Within r2SCAN, BaMgNiH4 (space group P213, No. 198) is found to have a cell volume of 357.6 Å³ and a number of atoms in the cell of 28.
ReWS3Te (space group P3m1) was studied in rev-vdW-DF2, where its cell volume equals 119.1 Å³ and its number of formula units Z equals 1.
Co2Ni9Pd (space group P4/mmm) was studied in r2SCAN, where its unit cell volume equals 131.9 Å³, its number of atoms in the cell equals 12 and its volume per atom equals 10.99 Å³.
Ge5Si (space group I-4m2, No. 119) was studied in PBEsol, where its unit cell volume (Z = 2) equals 267.4 Å³.
Within r2SCAN, Ru4IrGa5 (space group P4/mmm) is found to have a volume of the unit cell (10 atoms) of 135.3 Å³ and a volume per atom of 13.53 Å³.
Within rev-vdW-DF2, PbSe (lead selenide) (space group Cmcm, No. 63) is found to have a cell volume (8 atoms) of 229.4 Å³.
Ac2SeSBr2 (space group P-4m2, No. 115) was studied in PBEsol, where its cell volume (Z = 1) equals 191.1 Å³.
Within r2SCAN, GaAlB2N4 (space group Cm, No. 8) is found to have a volume of the conventional unit cell (16 atoms) of 132.9 Å³.
Within r2SCAN, Ta4Nb4Ru (space group C2/m, No. 12) is found to have a unit cell volume of 312.8 Å³ and a number of formula units Z of 2.
Within r2SCAN, TaTcSi (space group Pnma, No. 62) is found to have a volume of the unit cell of 180.1 Å³ and a number of formula units Z of 4.
Sr4Cu4Sc3AlN4 (space group I4mm, No. 107) was studied in r2SCAN, where its volume of the conventional unit cell equals 613.9 Å³ and its number of atoms in the cell equals 32.
Mn2FeN3 (space group P63/mmc, No. 194) was studied in r2SCAN, where its volume of the unit cell (12 atoms) equals 126.8 Å³.
InGa2AlSe6 (space group R3, No. 146) was studied in LDA, where its cell volume V (hexagonal axes) equals 646.1 Å³, its number of formula units Z equals 3 and its volume per atom equals 21.54 Å³.
Within LDA, Pb3AsClBr2 (space group P4/mmm, No. 123) is found to have a unit-cell volume (Z = 1) of 216.6 Å³ and a volume per atom of 30.95 Å³.
Within OFR2, MnAl2Si (space group P63/mmc) is found to have a unit-cell volume of 108.2 Å³ and a number of formula units Z of 2.
FeCo5 (space group P-3m1, No. 164) was studied in EAM (force field), where its unit cell volume equals 67.23 Å³ and its number of formula units Z equals 1.
Ta3NbSn2O12 (space group P1, No. 1) was studied in HSE12s, where its volume of the conventional unit cell (18 atoms) equals 230.6 Å³.
Within r²SCAN+rVV10, Rb3TlTe4 (space group Immm, No. 71) is found to have a cell volume V of 727.2 Å³ and a number of formula units Z of 2.
CaSc2Pd3 (space group P4/mmm, No. 123) was studied in r2SCAN, where its volume of the unit cell equals 115.0 Å³, its number of formula units Z equals 1 and its volume per atom equals 19.16 Å³.
Within r2SCAN, CoCu (space group Pm-3m, No. 221) is found to have a unit cell volume (2 atoms) of 22.26 Å³ and a volume per atom of 11.13 Å³.
Zn2SSe (space group P3m1, No. 156) was studied in PBEsol+U, where its unit cell volume equals 239.6 Å³, its number of formula units Z equals 3 and its volume per atom equals 19.97 Å³.
Within r2SCAN, C14 MgZn2 is found to have a unit cell volume (12 atoms) of 191.5 Å³.
CaCu4P2 (space group R-3m, No. 166) was studied in HISS, where its unit cell volume (hexagonal axes) equals 315.1 Å³, its number of formula units Z equals 3 and its volume per atom equals 15.00 Å³.
Ba2Mn3CdAs4 (space group C222) was studied in r2SCAN, where its unit cell volume (20 atoms) equals 486.8 Å³.